r2SCAN gives Ag₇Au₃Zn (space group P3m1, #156) an unscreened Drude plasma energy of 5.62 eV, a plasmonic figure of merit −ε′/ε″ at 633 nm of 3.1, an absorptance averaged over the solar spectrum in the opaque limit of 17 %, a luminous transmittance T_lum for a 10 nm thin film of 46 %, a spectral extent of optical hyperbolicity of 0.00 eV and an average interband ε₂ between 800 and 2500 nm of 43.
r2SCAN predicts that Ba₃In₂O₅Cl₂ (space group I4/mmm, #139) has a per-atom electron population of the occupied O(2p) states of 5.2, an occupied O 2p band center relative to the valence band maximum of -1.61 eV, a per-atom electron population of the occupied Cl(3p) states of 5.7 and an occupied Cl 3p band center relative to the valence band maximum of -2.92 eV.
PBEsol gives SrAgBi (space group P6₃mc, #186) a ΔE_f of -0.63 eV per atom.
r2SCAN+rVV10 with HSE06 band edges predicts that the orthorhombic RuGa₂(111)/orthorhombic Si₂CN₄(100) interface has a hole barrier from RuGa₂ into Si₂CN₄ of 2.31 eV and an electron barrier from Si₂CN₄ into RuGa₂ of -2.86 eV.
HSE06 predicts that a W self-interstitial in barium tungstate-II has a (6+/5+) level relative to the valence band maximum of 2.32 eV, a (6+/5+) level's depth below the conduction band minimum of 2.82 eV, a (1+/0) level relative to the valence band maximum of 4.07 eV, a donor ionization energy (1+/0) of 1.07 eV, an acceptor ionization energy (0/1-) of 4.58 eV and a (0/1-) level's depth below the conduction band minimum of 0.55 eV.
r2SCAN predicts that RbCd₂F₅ (space group Immm, #71) has a hole effective mass along the c axis of 7.3 m_0, a m*_h,b of 11 m_0 and a m_h* along a of 13 m_0.
HSE06 gives a vanadium-for-Si substitution in Si₀.₄N₀.₄O₀.₂ glass (remark: this method missed its lab check in oxides; a learned potential made the glass; only 2 of 6 sites gave a value) a standard deviation of the vertical 0 → +1 trap level above the valence band edge, taken over sites of 0.29 eV.
HSE06+SOC predicts that hole-type charge carriers in double perovskite Sr₂YSbO₆ (remark: The holes are so heavy that they may hop rather than move in bands, which the calculation assumes) has a peak thermoelectric power factor per relaxation time at 300 K of 16 ×10¹⁰ W/(m K² s) and a peak thermoelectric power factor per relaxation time at 600 K of 20 ×10¹⁰ W/(m K² s).
r2SCAN+U predicts that Ge2V2O7 (space group C2/c) has a B_0 of 100 GPa.
MACE-MPA-0 (a learned potential that was trained on PBE), at its own relaxed structure and not DFT's gives zinc-blende gallium antimonide an average volume per atom of 29.8 Å^3/atom.
PET-MAD-S 1.6 (machine-learned potential) predicts that LaCoPoO₆ (space group P312, #149) (+4.5% equibiaxial strain in (0001), other strain components zero) has a total energy per atom referenced to zero strain of 55.94 meV atom⁻¹ and an avg. in-plane stress (+ = tension) of 13.29 GPa.
r2SCAN+U gives Y₂CoPdO₆ (space group P2₁/c, #14) a phonon free energy F_ph(50 K) of 62 meV atom⁻¹, a phonon free energy F_ph(100 K) of 61 meV atom⁻¹, a phonon free energy F_ph(200 K) of 52 meV atom⁻¹, a phonon free energy F_ph(298 K) of 36 meV atom⁻¹, a phonon free energy F_ph(600 K) of -51 meV atom⁻¹ and a phonon free energy F_ph(1000 K) of -222 meV atom⁻¹.
r2SCAN with HSE06 band edges gives a C-for-O substitution in BaSi(PO₄)₂ (space group C2/m, #12) (Wyckoff site 8j, x = 0.02, y = 0.25, z = 0.33, optimal growth conditions for forming the defect) (remark: further charges may be stable) a formation energy (charge +1, Fermi level at VBM) of 2.42 eV, a formation energy (charge 0, Fermi level at VBM) of 4.70 eV, a formation energy (charge -1, Fermi level at VBM) of 8.59 eV and a formation energy (charge -2, Fermi level at VBM) of 14.05 eV.
r2SCAN predicts that a neutral Mn vacancy in HfMn2Pt9 (space group P4/mmm) (Mn-rich) has a defect formation energy (no ionic relaxation) of 2.87 eV and a net magnetic moment change Δμ of -5.6 μ_B.
r2SCAN+SOC gives electrons in Sr2GaNbO6 (space group I4/m) a thermopower at 300 K for a doping level of 1e+18 cm⁻³ of -697 uV/K, a thermopower at 300 K for a doping level of 1e+19 cm⁻³ of -500 uV/K, a thermopower at 300 K for a doping level of 1e+20 cm⁻³ of -308 uV/K and a thermopower at 300 K for a doping level of 1e+21 cm⁻³ of -142 uV/K.
PBEsol+DMFT gives a Mg-for-Ni substitution in ilmenite nickel titanate (space group R3̄, #148) (1/8 substitution) (remark: not the ground state) a largest lasting magnetic moment of any d shell in the paramagnetic regime of 1.846 μ_B and a maximum short-time (τ = 0) d-shell moment of 1.893 μ_B.